## a-SiO2/largely crystalline HfO2 stack with a dipole layer of 75% Dy/25% Ge oxide
DFT-r2SCAN results
remark: a learned potential made the glass
ΔVt: -0.312 V
extra thickness: 2.558 angstrom
ΔE per cation vs. crystalline oxide: -0.002 eV

## a-SiO2/largely crystalline HfO2 stack with a dipole layer of 50% Li/50% Nb oxide
DFT-r2SCAN results
remark: a learned potential made the glass
ΔVt: -0.575 V
extra thickness: 2.136 angstrom
ΔE per cation vs. crystalline oxide: -0.402 eV

## a-SiO2/largely crystalline HfO2 stack with a dipole layer of 75% V/25% Sn oxide
DFT-r2SCAN results
remark: a learned potential made the glass
ΔVt: -0.144 V
extra thickness: 3.389 angstrom
ΔE per cation vs. crystalline oxide: 0.052 eV

## YO_x-layered amorphous SiO2/largely crystalline HfO2 stack at a cation areal density of 3.6×10¹⁴ cm⁻²
DFT-r2SCAN results
remark: a learned potential made the glass; this method failed its lab check
ΔVt: -0.165 V
extra thickness: 1.302 angstrom
ΔE per cation vs. crystalline oxide: -0.078 eV